{"formula": "corundum-type Al2O3(01−12)–Ga(010) interface", "xc": "r²SCAN+rVV10", "remark": "this method failed a lab check: a work of adhesion's change between two substrates", "work of separation [J/m^2]": 0.85, "adhesion energy W_ad (capped at twice the metal's surface energy) [J/m^2]": 0.85, "contact angle (CA) [degrees]": 111, "experimental value": "Ga on Al2O3: work of adhesion = 0.345 J/m² (liquid metal, at metal's melting point)"}
{"formula": "LiLaPu2N4", "sg": "Cmcm", "xc": "DFT-r2SCAN", "La 5d orbital occupancy per atom": 1.4, "band center ε_5d − E_F of occupied La states [eV]": -3.10, "La 4f orbital occupancy per atom": 0.2, "band center ε_4f − E_F of occupied La states [eV]": -2.56, "Pu 6d orbital occupancy per atom": 1.6, "band center ε_6d − E_F of occupied Pu states [eV]": -3.47}
{"formula": "LaMg2AsS5", "sg": "P-1", "xc": "the learned potential PET-MAD, at its own relaxed structure and not DFT's", "V_0 (MLIP-relaxed structure) [Å³ per atom]": 21.90, "E_f (MLIP energies, MLIP-relaxed geometries) [eV atom⁻¹]": -1.420, "ML-potential decomposition energy (negative if stable, all structures relaxed with the same potential) [meV/atom]": 87}
{"formula": "NbRh", "sg": "P4/mmm", "case": "point defect W_Nb, 12.5% W substitution", "xc": "DFT-r2SCAN", "DOS near E_F (about ±0.4 eV) [states/eV per atom]": 0.736}
{"formula": "LaHfSbO5", "sg": "P2_1/c", "xc": "r²SCAN+rVV10", "theoretical density [g/cm^3]": 7.81, "E_compound − E_competing phases [meV/atom]": 75, "E_coh per atom [eV atom⁻¹]": 6.57}
{"formula": "Ba2LaSbO6", "sg": "C2/m", "xc": "DFT-r2SCAN", "Fröhlich coupling constant α for electrons": 2.68, "electron polaron stabilization energy [meV]": 149, "electron effective mass including polaronic renormalisation [m_0]": 1.1, "mean polar LO phonon energy [meV]": 54}
{"formula": "Ba2CuAu3Sn4", "sg": "P-4m2", "xc": "DFT-r2SCAN", "volume [Å³ per atom]": 25.7}
{"formula": "Fr2Sb3", "sg": "Fmmm", "xc": "r²SCAN+rVV10 shifted to the HSE06 gap", "RI at 589 nm (along a)": 2.65, "refractive index along the b axis at 589 nm": 2.42, "real part of the refractive index for E ∥ c at 589 nm": 2.59}